First-principles data

With r2SCAN+rVV10 shifted to the HSE06 gap, we obtain for La7BBr12 [R-3] a n(E ⊥ c) at 589 nm of 1.92 and a n (E ∥ c, λ = 589 nm) of 2.03.